First-principles data

ordered Sn₀.₃₁₂₅Ge₀.₆₂₅Si₀.₀₆₂₅ (P3m1), V_Ge (q = 0) defect (site 8 of 10), 48-atom cell; DFT-r2SCAN (remark: doubtful); cell spin magnetic moment: 0.222 Bohr magnetons; largest local magnetic moment (spin contribution): 0.057 Bohr magnetons
barium chromate(VI) (Pnma), chromium-site vanadium, 1 in 8; DFT-r2SCAN; cell spin magnetic moment: 1 Bohr magnetons; largest local magnetic moment (spin contribution): 0.653 Bohr magnetons
trilithium niobate (I-43m), Mo_Nb defect, 1 in 4; DFT (LDA); cell spin magnetic moment: 1 Bohr magnetons; largest local magnetic moment (spin contribution): 0.652 Bohr magnetons
ordered KLiSe₀.₅Te₀.₅ (P4mm), Bi_Te defect, 1 in 4; r2SCAN+D3(BJ); cell spin magnetic moment: 1 Bohr magnetons; largest local magnetic moment (spin contribution): 0.364 Bohr magnetons
zinc-blende BeSe (F-43m), Rh substituting for Be, 1 in 27; DFT-r2SCAN; cell spin magnetic moment: 3 Bohr magnetons; largest local magnetic moment (spin contribution): 1.624 Bohr magnetons
wurtzite magnesium telluride, Ru_Mg defect, 1 in 18; r2SCAN+D3(BJ); cell spin magnetic moment: 2 Bohr magnetons; largest local magnetic moment (spin contribution): 1.415 Bohr magnetons
calcium wolframate (C2/c), Ti_W defect, 1 in 4; TASK; cell spin magnetic moment: 2 Bohr magnetons; largest local magnetic moment (spin contribution): 0.660 Bohr magnetons
ZrGe₅N₈ (I-4), V_Ge (q = 0) defect (site 1 of 2), 28-atom cell; r2SCAN+D3(BJ); cell spin magnetic moment: 4 Bohr magnetons; largest local magnetic moment (spin contribution): 0.660 Bohr magnetons